DFT results

## C6ClI2N3O6 [C2]
SevenNet-0+D3(BJ) (machine-learned potential) results
volume of the unit cell (36 atoms): 691.2 Å³
volume per atom: 19.20 Å³